## Au2CdGeS4 (I-42m)
PBEsol results
conventional cell volume: 356.3 Å³
number of formula units Z: 2
volume per atom: 22.27 Å³

## trigonal CdZnSeTe (P3m1)
PBEsol results
conventional cell volume: 111.5 Å³
number of atoms in the cell: 4

## Ti2TaAl (P4/mmm)
LDA results
conventional cell volume: 63.84 Å³
number of formula units Z: 1

## cubic ZrTeI (F4̄3m)
r²SCAN+rVV10 results
conventional cell volume (Z = 16): 1557 Å³

## orthorhombic Ca₂CoNi₂As₃ (Immm)
r2SCAN results
conventional cell volume (32 atoms): 549.8 Å³

## tetragonal CdHg₂ZnTe₄ (I4̄)
SevenNet-l3i5 (machine-learned potential) results
conventional cell volume: 557.1 Å³
number of formula units Z: 2

## monoclinic AsGaSe₂Te (Cm)
rev-vdW-DF2 results
conventional cell volume (Z = 4): 486.7 Å³

## triclinic tin(IV) iodate (Sn(IO₃)₄) (P1̄)
r²SCAN+rVV10 results
conventional cell volume (Z = 1): 260.9 Å³

## monoclinic Mo₂Re₂S₅Se₃ (Pm)
r²SCAN+D3(BJ) results
conventional cell volume (12 atoms): 224.0 Å³

## monoclinic La₂Y₃Ta₂O₁₂ (C2/m)
PBEsol results
conventional cell volume: 530.6 Å³
number of formula units Z: 2

## orthorhombic La₂Co₃ (Cmce)
PBE results
conventional cell volume: 383.8 Å³
number of formula units Z: 4
volume per atom: 19.19 Å³

## CdO (Fm-3m)
r²SCAN+rVV10 results
conventional cell volume: 104.4 Å³
number of atoms in the cell: 8

## tetragonal SrLu₂S₂H₄ (I4/mmm)
r2SCAN results
conventional cell volume (Z = 2): 262.0 Å³
volume per atom: 14.55 Å³

## PtCoO₂ delafossite
PET-OMAD-S (machine-learned potential) results
conventional cell volume (hexagonal axes, 12 atoms): 120.8 Å³
volume per atom: 10.07 Å³

## PdAgZn2 (Fm-3m)
PBEsol results
conventional cell volume (Z = 4): 230.2 Å³

## trigonal magnesium silicon nitride (MgSiN₂) (P3m1)
SevenNet-0+D3(BJ) (machine-learned potential) results
conventional cell volume (4 atoms): 43.57 Å³
volume per atom: 10.89 Å³